DFT results

At the GW (G0W0 from PBEsol) level, ordered GaP₀.₅As₀.₅ (P4̄m2) (+2.25% shear strain between [110] and [001]) shows a calculated VBM–CBM gap of 1.4 eV. In the lab, unstrained GaP0.5As0.5 (alloy, F-43m) shows a band gap of 2.05 eV. At the GW (G0W0 from PBE) level, AlAs (aluminum arsenide) (-3% uniaxial strain along [111]) shows a calculated VBM–CBM gap of 1.8 eV. Experiment gives unstrained AlAs (F-43m) a band gap of 2.15 eV (300 K). At the HSE06 level, La₃O₄Br (R3̄m) shows a calculated VBM–CBM gap of 4.9 eV. At the HSE06 level, LaOCl (lanthanum oxychloride) (P4/nmm) (on the lattice of YOCl) shows a calculated VBM–CBM gap of 4.9 eV. At the GW (G0W0 from PBE) level, InAlP2 (P3m1) shows a calculated VBM–CBM gap of 2.1 eV. Measurements on Al0.5In0.5P (alloy, F-43m) find a smallest direct gap of 2.61 eV (film, 6e+17 carriers per cm³, p-type cladding layer in laser structure, photoreflectance). According to r2SCAN, NaCrTiO₄ (P2/m) has a calculated VBM–CBM gap of 1.9 eV. At the rSCAN level, ZnO (zinc oxide) (F4̄3m) (+2% biaxial strain in the (111) plane) shows a calculated VBM–CBM gap of 1.1 eV. In experiments on unstrained ZnO (zinc blende, F-43m), the band gap is 3.27 eV. At the MS2 level, ordered W₀.₅Mo₀.₅ (P4/nmm) shows a calculated VBM–CBM gap of 0.0 eV. At the r2SCAN level, vacancy-ordered double perovskite rubidium hexachlorozirconate (on the lattice of Rb2TiCl6) shows a calculated VBM–CBM gap of 4.0 eV. According to r2SCAN, Li₄SnS₄ (lithium orthothiostannate) (C2/c) has a calculated VBM–CBM gap of 2.8 eV. Experiment gives Li4SnS4 (orthorhombic, Pnma) a band gap of 3.54 eV. At the vdW-DF-cx level, tsumoite (bismuth monotelluride) shows a calculated VBM–CBM gap of 0.0 eV. According to PBEsol, TaWTiRu (F4̄3m) has a calculated VBM–CBM gap of 0.0 eV.